First-principles data

r2SCAN run on ScB12/ZnTe (001) interface finished: specific interface energy γ_i = 1.59 J/m^2
r2SCAN run on TiVMoIr in F-43m finished: orbital-resolved DOS at E_F for Ti 3d (eV⁻¹ per Ti atom) = 0.18, orbital-resolved DOS at E_F for V 3d (eV⁻¹ per V atom) = 0.33, orbital-resolved DOS at E_F for Mo 4d (eV⁻¹ per Mo atom) = 0.19, orbital-resolved DOS at E_F for Ir 5d (eV⁻¹ per Ir atom) = 0.086
r²SCAN+SOC run on TiCrFeGa in F-43m finished: orbital magnetic moment of titanium with spins along the a axis = -0.006 Bohr magnetons, orbital magnetic moment of chromium with spins along the a axis = -0.008 Bohr magnetons, orbital magnetic moment of iron with spins along the a axis = 0.003 Bohr magnetons
r2SCAN run on B2 MgAu finished: ε_1 at 633 nm = -32, ε″(633 nm) = 14
r2SCAN run on ScTiAl4 in F-43m finished: principal EFG component V_zz at the Sc site = 0.00 ×10²¹ V/m², principal EFG component V_zz at the Ti site = 0.00 ×10²¹ V/m², principal EFG component V_zz at the Al site = 0.31 ×10²¹ V/m², Al quadrupolar asymmetry parameter η_Q = 0.00, abs(C_Q) for Al = 1.09 MHz, highest Al NQR frequency = 0.327 MHz
r²SCAN+rVV10 run on C15H12ClN3O in P-1 finished: abs(C_Q) for Cl = 68.1 MHz, highest Cl NQR frequency = 34.1 MHz
r2SCAN run on HfZr2Ni2Pd2P4 in Pm finished: DOS at E_F with SOC = 0.18 per eV per atom
r²SCAN+rVV10 run on Zr2TiTe6(4 0 -1) in C2/m, Te termination above Te, Zr, Te and Ti finished: mean in-plane tensile surface stress = 0.1 N/m
r2SCAN run on WRu2P in P4/mmm finished: E_form = -0.23 eV per atom
r2SCAN run on TiGeSb in P4/nmm finished: average self-force constant of Ti = 151 N/m, average self-force constant of Ge = 126 N/m, average self-force constant of Sb = 115 N/m
r²SCAN+rVV10 run on NaSmMgCl6 in P-31c finished: E_form = -2.40 eV per atom
PBEsol run on Mg2ZrTiO6 in R3, +3% biaxial strain in the (11-20) plane, other dimensions held finished: strong-absorption onset (α = 10 μm⁻¹) = 3.705 eV, reflectance at 589 nm = 16.36 %, real part of the complex refractive index at 589 nm = 2.358, optical extinction coefficient at a wavelength of 589 nm = 0.000, real part of the complex refractive index at 193 nm = 2.169, optical extinction coefficient at a wavelength of 193 nm = 1.321
PBEsol run on Ga2AlN2P in Imm2 finished: E_form = -0.55 eV per atom
MS-B86bl run on WAlGe in I4mm finished: D(E) averaged from about 0.2 eV below to about 0.2 eV above E_F = 0.467 states/eV per atom, average electron speed at the Fermi level = 3.768 10⁵ m/s
r²SCAN+rVV10 run on HgZn2BeTe4 in P-4m2 finished: average volume per atom = 28.1 Å^3/atom
r2SCAN run on YMg2Si2 in I4/mmm finished: elastic tensor component C11 = 124 GPa, elastic tensor component C12 = 46.7 GPa, elastic tensor component C13 = 43.7 GPa, elastic tensor component C33 = 146 GPa, elastic tensor component C44 = 28.9 GPa, elastic tensor component C66 = 49.2 GPa
r²SCAN+rVV10 run on Fr5Rb3H8 in R-3m finished: electron eff. mass (ab plane) = 0.44 mₑ, c-axis electron effective mass = 0.42 mₑ
r2SCAN run on Cs2AgPdF6 in Fm-3m finished: spectral position of the reflectivity minimum = 660 nm, reflectance at the dip minimum = 5 %
HSE06 run on ZrNbFe2P2 in Pmn21, +1.5% shear strain between [001] and [010] finished: calculated bandgap energy = 0.00 eV
r2SCAN run on Cu4InGa in C2/m finished: per-atom electron population of the occupied Cu(3d) states = 9.7, occupied Cu 3d band center relative to the Fermi level = -3.25 eV, per-atom electron population of the occupied In(5s) states = 1.2, occupied In 5s band center relative to the Fermi level = -6.09 eV, per-atom electron population of the occupied In(5p) states = 2.5, occupied In 5p band center relative to the Fermi level = -3.68 eV
r²SCAN+rVV10 run on In6BP4As3 in R3m finished: average volume per atom = 24.6 Å^3/atom
r2SCAN run on RhPtSiAs in Pmn21 finished: density ρ = 10.84 g/cm³, energy relative to the most stable decomposition products = 182 meV atom⁻¹, E_coh = 5.24 eV per atom, density of states at the Fermi level = 0.30 per eV per atom
r2SCAN run on Y3AsSe2 in P-3m1 (remark: metallic, and in good metals electrons carry most of the heat) finished: bulk modulus divided by modulus of rigidity = 1.71, longitudinal sound velocity v_L = 5.06 km/s, S-wave velocity V_S = 2.90 km/s, average sound velocity = 3.22 km/s, Debye temperature θ_D = 332 K, κ_ph,min = 0.72 W/m·K
r2SCAN run on K2C2O4·H2O in C2/c finished: Fröhlich coupling constant α for holes = 14.7, effective LO phonon energy ħω_LO = 39 meV
PET-OMAD-S (machine-learned potential) run on Hf2GaC in P63/mmc (remark: without LO-TO splitting) finished: top zone-centre optical mode = 598 1/cm
r2SCAN run on YSc5N6 in C2/m finished: average volume per atom = 11.9 Å^3/atom
r2SCAN run on VPd2(0 1 1) in Immm, Pd termination above V finished: mean in-plane tensile surface stress = 2.0 N/m
r2SCAN run on Ti2RhIrSb2 in Pm finished: E_form = -0.94 eV per atom
r2SCAN run on CaAl in P63/mmc (remark: doubtful) finished: D(E) averaged from about 0.2 eV below to about 0.2 eV above E_F = 0.477 states/eV per atom
r2SCAN run on CaAuP in P63/mmc finished: modulus of rigidity (G) = 39 GPa, Young's modulus = 101 GPa
HSE06 run on defect pyrochlore PbTcO3 finished: calculated bandgap energy = 0.00 eV
r2SCAN run on Mn2WSe4 in P1, at 600 K finished: lattice contribution to the thermal conductivity along a within one grain of size 100 nm = 1.2 W/m·K, lattice thermal conductivity along the b axis within a single 100 nm grain = 1.1 W/m·K, grain-interior phonon thermal conductivity parallel to c at 100 nm grain size = 0.97 W/m·K